At the r2SCAN and HSE06 level, V4O5(AsO4)2 (P1) (remark: signs depend on the cell's orientation) shows an e31 coefficient of -0.11 C/m2, an e32 coefficient of -0.03 C/m2, an e33 coefficient of -0.63 C/m2, an e34 coefficient of 0.06 C/m2, an e35 coefficient of 0.01 C/m2 and an e36 coefficient of -0.31 C/m2.

According to DFT-r2SCAN, ScPdCu (I4mm) has a calculated band-gap energy of 0.00 eV.

According to PET-MAD-S 1.6 (machine-learned potential), Ca3AlGa2Si2NbO14 (C2) has an atomic volume of 12.2 Å³/atom.

At the DFT-r2SCAN level, Ti2Ga3 (P4/m) shows an rms vibrational amplitude of titanium in the c direction at 298 K of 0.068 Å, an rms thermal displacement of Ti atoms normal to the c axis at 298 K of 0.068 Å, an rms vibrational amplitude of gallium in the c direction at 298 K of 0.076 Å and an rms thermal displacement of Ga atoms normal to the c axis at 298 K of 0.077 Å.

According to DFT-r2SCAN, TmSeF (Pnma) has an electron density-of-states effective mass of 4.5 m_0, an effective conduction band density of states (300 K) of 2.4e+20 cm⁻³, a ΔE to next CB of 0.00 eV, a hole effective mass mp* of 0.74 m_0, a hole density-of-states effective mass of 0.99 m_0 and an effective density of states in the valence band at 300 K of 2.5e+19 cm⁻³.

At the DFT-PBEsol level, Mn3SnGe2 (P6/mmm) shows a plasma frequency per spin channel of 1.9 eV, a density of states at the Fermi level per spin of 0.37 per eV per atom, an electron-phonon coupling strength for carriers of either spin of 0.46 and an electron–phonon transport coupling constant λtr for carriers of either spin of 0.44.

At the DFT-HSE06 level, NaCuPdF6 (P42nm) shows a calculated bandgap Eg for a single spin orientation of 3.24 eV.

At the DFT-r2SCAN level, CsLiY2O4 (Cmcm) shows a hole effective mass along [001] of 2.9 m_0, an effective mass of holes in the a direction of 6.0 m_0 and an effective hole mass parallel to b of 32 m_0.

At the r2SCAN+rVV10 level, Tl2SrCdCl6 (R-3) shows an electron effective mass m* of 0.81 m_0.

At the DFT-r2SCAN level, Ag6Au5Bi (Cmmm) shows a plasma frequency ωp of 5.61 eV, a vF,rms of 8.74 ×10⁵ m/s, a ρ0λ product of 14.4 ×10⁻¹⁶ Ω m², a minimum plasma frequency of 4.96 eV, a Drude plasma energy (maximum over directions) of 6.04 eV and a ρλ product along the best axis of 12.6 ×10⁻¹⁶ Ω m².

According to DFT-r2SCAN, CsCl-type VFe has a V–Fe nearest-neighbor distance of 2.54 Å.

At the DFT-r2SCAN level, TiTcFeSb (F-43m) shows an antimony 5s occupation number per atom of 1.4, an antimony 5s band centre (filled states only, valence band top at zero) of -11.43 eV, an antimony 5p occupation number per atom of 3.4 and an antimony 5p band centre (filled states only, valence band top at zero) of -5.31 eV.

According to DFT-r2SCAN, oxygen substituting for nitrogen (next to 1 Hf, 3 Nb and 2 Zr) in HfZrNb2N4 (P-1) (1 of 16 replaced) has a lattice constant a of 3.180 Å, a lattice constant b of 5.498 Å, a c of 5.515 Å and a ΔV/V (per-atom volumes) of 0.284 %.

At the DFT-HSE06 level, a neutral selenium antisite on the sulfur site (site 2 of 4) in MgZn3S2Se2 (P3m1) (vs. pure elements, 64 atoms/cell) shows a ΔEf of 0.14 eV.

At the DFT-r2SCAN level, the (20-1) surface of HfAu4In (C2/m) (ending in half a plane of Au2In over HfAu2) shows a directionally averaged tensile surface stress of 1.5 N/m.

According to r2SCAN+rVV10, a film of cubic YNiBi(100) on rhombohedral CuAlO2(01-12) has a work of separation of 0.94 J/m², a minimum distance across the interface d_min of 1.94 Å and a potential step due to the interface dipole of 0.10 eV.

According to DFT-PBEsol, Sr4Ir4AlCdSi2 (I4mm) has a B0 of 49 GPa.

At the DFT-r2SCAN level, TiTa2Al (P4/mmm) shows a zz component of the Ti electric-field-gradient tensor in its principal axis system of -6.82 ×10²¹ V/m², a ηQ(Ti) of 0.00, a magnitude of the Ti quadrupole coupling constant of 40.7 MHz, a highest ν_NQR(Ti) of 8.73 MHz, a zz component of the Ta electric-field-gradient tensor in its principal axis system of 9.38 ×10²¹ V/m² and a ηQ(Ta) of 0.45.

At the MACE-MPA-0 (machine-learned potential) level, Mg6S5Se (C2/m) (remark: without LO-TO splitting) shows a maximum zone-center phonon frequency (no LO-TO splitting) of 329 cm^-1.

At the DFT-r2SCAN level, CoPt3 (C2/m) shows a zz component of the Co electric-field-gradient tensor in its principal axis system of 2.61 ×10²¹ V/m², a magnitude of the Co quadrupole coupling constant of 26.5 MHz and a highest ν_NQR(Co) of 5.60 MHz.

At the r2SCAN+rVV10 shifted to the HSE06 gap level, Y4N2Te3 (C2/m) shows a refractive index for 589 nm light polarised parallel to the b-axis of 2.48, a refractive index at 36° from [001] at a wavelength of 589 nm of 2.92 and a 589 nm refractive index along an indicatrix axis inclined at 21° to a of 3.27.

According to r2SCAN + SOC, SmCuPb (P63mc) (remark: The undoped crystal's own electrons and holes change the coefficient by 10 μV/K or more up to 10²⁰ per cm³ at 300 K, up to 10²⁰ at 600 K and up to 10²¹ at 900 K, and the second set's often at heavier doping and lower temperature too. Those values, of which some even have their sign reversed, hang on the overlap, and on giving electrons and holes the same relaxation time. r2SCAN can close a real gap. In the DFT code and without spin-orbit coupling, HSE06 gives these bands no gap) has a Seebeck coefficient at zero doping and 300 K with 1/τ(E) ∝ DOS(E) of 23 μV/K, a Seebeck coefficient at zero doping and 600 K with 1/τ(E) ∝ DOS(E) of 49 μV/K and a Seebeck coefficient at zero doping and 900 K with 1/τ(E) ∝ DOS(E) of 44 μV/K.

According to DFT-HSE06, C10H12CoNO7P (P-1) has a calculated single-layer band gap of 3.01 eV.

At the PET-OMat-S+D3(BJ) (machine-learned potential) level, In4S3Se3 (Pm) shows an E_f of -0.55 eV per atom.